DFT results

According to r²SCAN, the 193Ir Mössbauer spectrum of NiIr (C2/m) has an Ir IS vs. Ir metal of 0.74 mm/s.
At the r²SCAN level, 193Ir Mössbauer spectroscopy of Ba-Sr-Ir compound Ba6SrIr (No. 15) shows an Ir IS vs. Ir metal of 3.20 mm/s.
At the r²SCAN level, 193Ir Mössbauer spectroscopy of Nb-Fe-Ir compound Nb14FeIr (No. 123) shows an Ir IS vs. Ir metal of 1.41 mm/s.
At the r²SCAN level, 193Ir Mössbauer spectroscopy of Mn-Co-Ir-Sn compound MnCoIrSn (No. 216) shows an Ir IS vs. Ir metal of -0.29 mm/s and a quadrupole splitting (QS) at the Ir site of 0.00 mm/s.
According to r²SCAN, the 193Ir Mössbauer spectrum of Nd5Ir2 (C2/c) has an Ir IS vs. Ir metal of 2.59 mm/s.
According to r²SCAN, 193Ir Mössbauer spectroscopy of La-Ni-Ir compound LaNi4Ir (No. 65) has an Ir IS vs. Ir metal of 1.50 mm/s.
At the r²SCAN level, the 193Ir Mössbauer spectrum of SrIrF6 (P-1) shows an Ir IS vs. Ir metal of -1.56 mm/s.
At the r²SCAN level, 193Ir Mössbauer spectroscopy of Zr-Ir compound ZrIr3 (No. 194) shows an Ir IS vs. Ir metal of 0.60 mm/s.
According to r²SCAN, the 193Ir Mössbauer spectrum of MgTiIr4Zn2 (P4/mmm) has an Ir IS vs. Ir metal of -0.33 mm/s.
According to r²SCAN, 193Ir Mössbauer spectroscopy of Nb-Ir-Al compound NbIrAl2 (No. 123) has an Ir IS vs. Ir metal of -0.16 mm/s.
According to r2SCAN+rVV10, 193Ir Mössbauer spectroscopy of IrSe4Te (No. 12) has an Ir IS vs. Ir metal of -0.84 mm/s.
At the r²SCAN level, 193Ir Mössbauer spectroscopy of GeIrLaSi2 (No. 107) shows an Ir IS vs. Ir metal of 0.50 mm/s.
According to r²SCAN, 193Ir Mössbauer spectroscopy of Sc-Ir-Ga-Sn compound Sc3IrGa3Sn2 (No. 189) has an Ir IS vs. Ir metal of 0.69 mm/s.
According to r²SCAN, 193Ir Mössbauer spectroscopy of Ca2RhIrSi2 (calcium rhodium iridium silicide) (No. 72) has an Ir IS vs. Ir metal of 0.18 mm/s.
According to r²SCAN, 193Ir Mössbauer spectroscopy of SrLa2IrO6 (strontium lanthanum iridium oxide) (No. 14) has an Ir IS vs. Ir metal of -1.16 mm/s.
According to r²SCAN, 193Ir Mössbauer spectroscopy of Fe-Ir-Cu compound Fe2IrCu (No. 65) has an Ir IS vs. Ir metal of 0.90 mm/s.
At the r²SCAN level, 193Ir Mössbauer spectroscopy of Ir-Zn compound IrZn4 (No. 87) shows an Ir IS vs. Ir metal of -0.64 mm/s.
According to r²SCAN, the 193Ir Mössbauer spectrum of Mg8IrAg2 (C2/m) has an Ir IS vs. Ir metal of 0.54 mm/s.
At the r²SCAN level, 193Ir Mössbauer spectroscopy of Rh2IrTe6 (rhodium iridium telluride) (No. 12) shows an Ir IS vs. Ir metal of -0.71 mm/s.
According to r²SCAN, the 193Ir Mössbauer spectrum of Ca2Ir2Si2B (C2/m) has an Ir IS vs. Ir metal of 0.99 mm/s.
At the r²SCAN level, 193Ir Mössbauer spectroscopy of SrIr4Ga2Ge4 (strontium iridium gallium germanide) (No. 121) shows an Ir IS vs. Ir metal of -0.18 mm/s.
At the r²SCAN level, 193Ir Mössbauer spectroscopy of MgIn2IrO6 (magnesium indium iridium oxide) (No. 146) shows an Ir IS vs. Ir metal of -1.10 mm/s.
According to r²SCAN, 193Ir Mössbauer spectroscopy of SrIrSn2Ge (strontium iridium tin germanide) (No. 107) has an Ir IS vs. Ir metal of -0.11 mm/s.